1. tetragonal silver indium disulfide: r2SCAN, Reuss's bound at 300 K bulk modulus (Reuss bound) at 300 K calculated with r²SCAN 57 GPa [experiment: bulk modulus 54.1 GPa (chalcopyrite)]
2. cubic Re2MoTi (space group Fm-3m): r2SCAN, Reuss's bound at 300 K bulk modulus (Reuss bound) at 300 K calculated with r²SCAN 284 GPa
3. tetragonal W2KO6 (space group P4/mmm): r2SCAN, Reuss's bound at 300 K bulk modulus (Reuss bound) at 300 K calculated with r²SCAN 232.8 GPa
4. Pa2MoOs3Al8 (space group Cmcm): r2SCAN, Reuss's bound at 300 K bulk modulus (Reuss bound) at 300 K calculated with r²SCAN 155.4 GPa
5. Y3Cu3Sb4 (space group I-43d): r2SCAN, Reuss's bound at 300 K bulk modulus (Reuss bound) at 300 K calculated with r²SCAN 77.8 GPa
6. orthorhombic RhYB4 (space group Cmmm): r2SCAN, Reuss's bound at 300 K bulk modulus (Reuss bound) at 300 K calculated with r²SCAN 210.6 GPa
7. hexagonal Mo2P3 (space group P-6m2): r2SCAN, Reuss's bound at 300 K bulk modulus (Reuss bound) at 300 K calculated with r²SCAN 167.2 GPa
8. hexagonal Al2Pt3Sr (space group P6/mmm): r2SCAN, Reuss's bound at 300 K bulk modulus (Reuss bound) at 300 K calculated with r²SCAN 132 GPa
9. tetragonal RuThSi3 (space group I4mm): r2SCAN, Reuss's bound at 300 K bulk modulus (Reuss bound) at 300 K calculated with r²SCAN 132.3 GPa